r2SCAN+U+rVV10 gives FeOF3 (space group P-1) (remark: without LO-TO splitting) a highest phonon wavenumber at q = 0 (without LO–TO splitting) of 1611 1/cm.
PET-OMat-S (machine-learned potential) predicts that Al₄GaAsSb₄ (space group No. 44) (remark: without LO-TO splitting) has a highest phonon wavenumber at q = 0 (without LO–TO splitting) of 330 1/cm.
DFT (LDA) gives Al₂InPAs₂ (space group No. 119) (remark: without LO-TO splitting) a highest phonon wavenumber at q = 0 (without LO–TO splitting) of 404 1/cm.
DFT-PBEsol predicts that AgCoZr₄ (space group No. 124) (remark: without LO-TO splitting) has a highest phonon wavenumber at q = 0 (without LO–TO splitting) of 236 1/cm.
DFT (r2SCAN) predicts that GaAuMg₂Se₄ (space group No. 121) (under 6 GPa pressure) (remark: without LO-TO splitting) has a highest phonon wavenumber at q = 0 (without LO–TO splitting) of 333 1/cm.
PET-OMAD-S (machine-learned potential) predicts that Ga₂In₂BAs₅ (space group No. 119) (remark: without LO-TO splitting) has a highest phonon wavenumber at q = 0 (without LO–TO splitting) of 522 1/cm.
DFT-PBEsol gives V3C2Si (space group P63/mmc) (remark: without LO-TO splitting) a highest phonon wavenumber at q = 0 (without LO–TO splitting) of 711 1/cm.
DFT (r2SCAN) predicts that TaAlBa₂O₆ (space group No. 166) (remark: without LO-TO splitting) has a highest phonon wavenumber at q = 0 (without LO–TO splitting) of 814 1/cm.